RPBE gives In2GaP3 [P3m1] a cell volume V (Z = 1) of 153.9 Å³.
r²SCAN0 gives VAlO$_{4}$ [C2/m, #12] a unit cell volume (Z = 8) of 515.2 Å³.
r²SCAN+SOC predicts that Ga$_{5}$PAs$_{3}$Sb [R3m, #160] has a cell volume (hexagonal axes) of 702.2 Å³ and a number of formula units Z of 3.
r²SCAN predicts that Ir$_{3}$CaGe$_{2}$ [P6/mmm, #191] has a unit cell volume of 103.3 Å³, a number of formula units Z of 1 and a volume per atom of 17.22 Å³.
PBE+U gives FeVCaO$_{4}$ [Pnma, #62] a volume of the conventional unit cell (28 atoms) of 308.6 Å³.
PBEsol predicts that Fe$_{6}$PtPd [P$\bar{6}$m2, #187] (remark: doubtful: it relaxed to a cell whose proportions differ from the given one's by over 8%) has a conventional cell volume (Z = 1) of 90.85 Å³.
PBEsol predicts that Al$_{2}$Se$_{3}$ [P6$_{1}$, #169] has a unit-cell volume of 725.1 Å³ and a number of atoms in the cell of 30.
HSE06 gives Ag$_{2}$GeCdCl$_{6}$ [R3, #146] a unit cell volume (hexagonal axes) of 742.7 Å³ and a number of atoms in the cell of 30.
r²SCAN+rVV10 predicts that La4BiSbAs2 [P2/m] has a cell volume V (8 atoms) of 258.9 Å³.
r²SCAN+rVV10 gives C$_{16}$H$_{15}$NOS [P1, #1] a volume of the unit cell of 308.4 Å³ and a number of atoms in the cell of 34.
r²SCAN gives Co$_{2}$S$_{3}$ [R$\bar{3}$c, #167] a unit cell volume (hexagonal axes) of 418.5 Å³ and a number of formula units Z of 6.
LDA predicts that BAl$_{4}$As$_{4}$Sb [Imm2, #44] has a volume of the unit cell (Z = 2) of 430.9 Å³ and a volume per atom of 21.54 Å³.